Simulation summary

| crystal | space group | case | theory | remark | result |
|---|---|---|---|---|---|
| Fe2Se3 | R-3 | on the lattice of Fe2S3 | PBEsol+DMFT | - | electronic heat capacity coefficient 19.930 mJ/(mol K²) |
| Al3Ni2Co | P4/mmm, no. 123 | - | DFT-r2SCAN | - | lowest zone-center optical phonon frequency (negative if imaginary) 154.4 cm⁻¹; isotropically averaged linear thermal expansion coefficient (TEC) at 300 K 10.16 ×10⁻⁶ K⁻¹; mode-averaged Grüneisen parameter at T = 300 K 1.757; molar heat capacity at constant pressure and 300 K 134.94 J/(mol K); entropy at 298.15 K 140.76 J/(mol K) |
| Au4ZrSc | P4/mmm, no. 123 | - | DFT-r2SCAN | - | energy above the hull (EAH) 0.0 meV atom⁻¹; atomisation energy per atom 4.67 eV atom⁻¹; Fermi-level density of states 0.31 per eV per atom; Sommerfeld parameter γ from the bare DOS at E_F 4.38 mJ/(mol K²); theoretical density 13.81 g cm⁻³; E_form (SOC) -0.795 eV atom⁻¹ |
| ThCu5In | Pnma | - | DFT-r2SCAN | - | energy above the hull (EAH) 0.0 meV atom⁻¹; atomisation energy per atom 4.20 eV atom⁻¹; Fermi-level density of states 0.36 per eV per atom; Sommerfeld parameter γ from the bare DOS at E_F 6.02 mJ/(mol K²); theoretical density 9.99 g cm⁻³; E_form (SOC) -0.235 eV atom⁻¹ |
| amorphous W56Co39Si5 | - | - | DFT-r2SCAN | a learned potential made the glass; some cells are partly ordered | vibrational entropy at 300 K 4.08 k_B per atom; zero-point energy 31.9 meV atom⁻¹ |
| ZnRh2Ge | P4/mmm, no. 123 | - | PBEsol+DMFT | - | electronic heat capacity coefficient 3.820 mJ/(mol K²) |
| ZrTi2Pd | P4/mmm | - | DFT-r2SCAN | - | energy above the hull (EAH) 81 meV atom⁻¹; atomisation energy per atom 5.06 eV atom⁻¹; Fermi-level density of states 0.94 per eV per atom; Sommerfeld parameter γ from the bare DOS at E_F 8.88 mJ/(mol K²); theoretical density 6.88 g cm⁻³ |
| TiInSe2 | R3m, no. 160 | - | DFT-r2SCAN | - | energy above the hull (EAH) 61 meV atom⁻¹; atomisation energy per atom 4.00 eV atom⁻¹; Fermi-level density of states 0.58 per eV per atom; Sommerfeld parameter γ from the bare DOS at E_F 5.44 mJ/(mol K²); theoretical density 5.69 g cm⁻³ |